- Zr2N (R-3m): r²SCAN cell volume V (hexagonal axes) 147.5 Å³, number of atoms in the cell 9
- Cs3Bi2I6Cl3 (P-3m1): LAK cell volume V (Z = 1) 620.9 Å³, volume per atom 44.35 Å³
- UNiGa5 (P4/mmm, #123): DFT-LDA (remark: not the ground state) cell volume V (7 atoms) 113.2 Å³
- InGaAlP3 (P3m1, #156): r²SCAN cell volume V 132.5 Å³, number of atoms in the cell 6
- LiYAs (P4/nmm, #129): GGA-PBE cell volume V (Z = 2) 118.7 Å³
- GeO (Pmn21): rev-vdW-DF2 cell volume V (4 atoms) 64.17 Å³
- NaCl-type RbH: PET-MAD (a learned potential that was trained on r²SCAN), at its own relaxed structure and not DFT's cell volume V (Z = 4) 213.5 Å³, volume per atom 26.69 Å³
- PbHg2MgTeS3 (P1, #1): PET-MAD-S 1.6 (machine-learned potential) cell volume V (Z = 1) 226.3 Å³
- Na2SiN2 (C2/m, #12): GAM cell volume V 165.8 Å³, number of atoms in the cell 10
- RbCdAsTe3 (Pmn21): r²SCAN cell volume V (24 atoms) 957.8 Å³
- Ca2MgRhO6 (C2/m, #12): r²SCAN cell volume V 228.2 Å³, number of formula units Z 2
- Sr2CaZr3N6 (C2/m, #12): vdW-DF2 cell volume V (Z = 2) 361.0 Å³